WMoSe4 (space group Cmm2), holes by r2SCAN + SOC (remark: The undoped crystal's own electrons and holes change the coefficient by 10 μV/K or more up to 10¹⁸ per cm³ at 900 K, and the second set's often at heavier doping and lower temperature too. Those values hang on the gap, and on giving electrons and holes the same relaxation time. r2SCAN usually makes a gap too narrow. HSE06 gives these bands a gap of 1.43 eV) => S at carrier concentration 1e+18 cm⁻³ and T = 300 K 489 μV/K, S at carrier concentration 1e+19 cm⁻³ and T = 300 K 294 μV/K, S at carrier concentration 1e+20 cm⁻³ and T = 300 K 125 μV/K, S at carrier concentration 1e+21 cm⁻³ and T = 300 K 47 μV/K
monoclinic C4H6ClCuN10 (space group P2/c, #13), electrons as charge carriers by HSE06 + SOC (remark: The electrons are so heavy that they may hop rather than move in bands, which the calculation assumes) => S at carrier concentration 1e+18 cm⁻³ and T = 300 K -682 μV/K, S at carrier concentration 1e+19 cm⁻³ and T = 300 K -484 μV/K, S at carrier concentration 1e+20 cm⁻³ and T = 300 K -286 μV/K, S at carrier concentration 1e+21 cm⁻³ and T = 300 K -92 μV/K
Ca3Cu2Zn2P4 (space group P-3m1), electrons by r2SCAN + SOC (remark: The undoped crystal's own electrons and holes change the coefficient by 10 μV/K or more up to 10¹⁹ per cm³ at 300 K, up to 10²⁰ at 600 K and up to 10²⁰ at 900 K, and the second set's often at heavier doping and lower temperature too. Those values, of which some even have their sign reversed, hang on the gap, and on giving electrons and holes the same relaxation time. r2SCAN usually makes a gap too narrow. HSE06 gives these bands a gap of 0.64 eV) => S at carrier concentration 1e+18 cm⁻³ and T = 300 K -79 μV/K, S at carrier concentration 1e+19 cm⁻³ and T = 300 K -335 μV/K, S at carrier concentration 1e+20 cm⁻³ and T = 300 K -167 μV/K, S at carrier concentration 1e+21 cm⁻³ and T = 300 K -57 μV/K
trigonal AgScP2S6 (space group P-31c, #163), electrons as charge carriers by HSE06 + SOC => S at carrier concentration 1e+18 cm⁻³ and T = 300 K -728 μV/K, S at carrier concentration 1e+19 cm⁻³ and T = 300 K -530 μV/K, S at carrier concentration 1e+20 cm⁻³ and T = 300 K -330 μV/K, S at carrier concentration 1e+21 cm⁻³ and T = 300 K -127 μV/K
hexagonal TmAuGe (space group P63mc, #186), p-type conduction by r2SCAN + SOC (remark: The undoped crystal's own electrons and holes change the coefficient by 10 μV/K or more up to 10²⁰ per cm³ at 300 K, up to 10²⁰ at 600 K and up to 10²⁰ at 900 K, and the second set's often at heavier doping and lower temperature too. Those values, of which some even have their sign reversed, hang on the overlap, and on giving electrons and holes the same relaxation time. r2SCAN can close a real gap) => S at carrier concentration 1e+18 cm⁻³ and T = 300 K -39 μV/K, S at carrier concentration 1e+19 cm⁻³ and T = 300 K -37 μV/K, S at carrier concentration 1e+20 cm⁻³ and T = 300 K -17 μV/K, S at carrier concentration 1e+21 cm⁻³ and T = 300 K 18 μV/K
CoPSe (space group P21/c), holes by HSE06 + SOC => S at carrier concentration 1e+18 cm⁻³ and T = 300 K 426 μV/K, S at carrier concentration 1e+19 cm⁻³ and T = 300 K 233 μV/K, S at carrier concentration 1e+20 cm⁻³ and T = 300 K 79 μV/K, S at carrier concentration 1e+21 cm⁻³ and T = 300 K 18 μV/K
trechmannite AgAsS2, electrons as charge carriers by r2SCAN + SOC => S at carrier concentration 1e+18 cm⁻³ and T = 300 K -677 μV/K, S at carrier concentration 1e+19 cm⁻³ and T = 300 K -478 μV/K, S at carrier concentration 1e+20 cm⁻³ and T = 300 K -280 μV/K, S at carrier concentration 1e+21 cm⁻³ and T = 300 K -80 μV/K
orthorhombic Ba3CaGe2 (space group Ibam, #72), p-type conduction by r2SCAN + SOC (remark: The undoped crystal's own electrons and holes change the coefficient by 10 μV/K or more up to 10¹⁸ per cm³ at 300 K, up to 10¹⁹ at 600 K and up to 10²⁰ at 900 K, and the second set's often at heavier doping and lower temperature too. Those values, of which some even have their sign reversed, hang on the gap, and on giving electrons and holes the same relaxation time. r2SCAN usually makes a gap too narrow. HSE06 gives these bands a gap of 0.33 eV) => S at carrier concentration 1e+18 cm⁻³ and T = 300 K 299 μV/K, S at carrier concentration 1e+19 cm⁻³ and T = 300 K 225 μV/K, S at carrier concentration 1e+20 cm⁻³ and T = 300 K 111 μV/K, S at carrier concentration 1e+21 cm⁻³ and T = 300 K 31 μV/K
hexagonal CuRhO2 (space group P63/mmc, #194), p-type conduction by r2SCAN + SOC (remark: The undoped crystal's own electrons and holes change the coefficient by 10 μV/K or more up to 10¹⁹ per cm³ at 900 K, and the second set's often at heavier doping and lower temperature too. Those values, of which some even have their sign reversed, hang on the gap, and on giving electrons and holes the same relaxation time. r2SCAN usually makes a gap too narrow. HSE06 gives these bands a gap of 2.25 eV) => S at carrier concentration 1e+18 cm⁻³ and T = 300 K 686 μV/K, S at carrier concentration 1e+19 cm⁻³ and T = 300 K 488 μV/K, S at carrier concentration 1e+20 cm⁻³ and T = 300 K 296 μV/K, S at carrier concentration 1e+21 cm⁻³ and T = 300 K 128 μV/K
hexagonal Ba3SrNb2O9 (space group P63/mmc, #194), electrons as charge carriers by HSE06 + SOC => S at carrier concentration 1e+18 cm⁻³ and T = 300 K -640 μV/K, S at carrier concentration 1e+19 cm⁻³ and T = 300 K -443 μV/K, S at carrier concentration 1e+20 cm⁻³ and T = 300 K -259 μV/K, S at carrier concentration 1e+21 cm⁻³ and T = 300 K -104 μV/K
orthorhombic MgCd2ZnO4 (space group Imma, #74), p-type conduction by HSE06 + SOC => S at carrier concentration 1e+18 cm⁻³ and T = 300 K 688 μV/K, S at carrier concentration 1e+19 cm⁻³ and T = 300 K 490 μV/K, S at carrier concentration 1e+20 cm⁻³ and T = 300 K 299 μV/K, S at carrier concentration 1e+21 cm⁻³ and T = 300 K 133 μV/K
monoclinic Ag2HgSnTe2S2 (space group C2, #5), electrons as charge carriers by HSE06 + SOC => S at carrier concentration 1e+18 cm⁻³ and T = 300 K -206 μV/K, S at carrier concentration 1e+19 cm⁻³ and T = 300 K -69 μV/K, S at carrier concentration 1e+20 cm⁻³ and T = 300 K -31 μV/K
orthorhombic tantalum dioxyfluoride (space group Imma, #74), p-type conduction by r2SCAN + SOC => S at carrier concentration 1e+18 cm⁻³ and T = 300 K 700 μV/K, S at carrier concentration 1e+19 cm⁻³ and T = 300 K 501 μV/K, S at carrier concentration 1e+20 cm⁻³ and T = 300 K 303 μV/K, S at carrier concentration 1e+21 cm⁻³ and T = 300 K 113 μV/K
B20 PdAl, p-type conduction by HSE06 + SOC => S at carrier concentration 1e+18 cm⁻³ and T = 300 K 13 μV/K, S at carrier concentration 1e+19 cm⁻³ and T = 300 K 13 μV/K, S at carrier concentration 1e+20 cm⁻³ and T = 300 K 13 μV/K, S at carrier concentration 1e+21 cm⁻³ and T = 300 K 15 μV/K
orthorhombic calcium peroxide (space group Pna21, #33), electrons as charge carriers by r2SCAN + SOC => S at carrier concentration 1e+18 cm⁻³ and T = 300 K -761 μV/K, S at carrier concentration 1e+19 cm⁻³ and T = 300 K -563 μV/K, S at carrier concentration 1e+20 cm⁻³ and T = 300 K -366 μV/K, S at carrier concentration 1e+21 cm⁻³ and T = 300 K -179 μV/K
RbNaS (space group P4/nmm), holes by HSE06 + SOC => S at carrier concentration 1e+18 cm⁻³ and T = 300 K 608 μV/K, S at carrier concentration 1e+19 cm⁻³ and T = 300 K 411 μV/K, S at carrier concentration 1e+20 cm⁻³ and T = 300 K 230 μV/K, S at carrier concentration 1e+21 cm⁻³ and T = 300 K 95 μV/K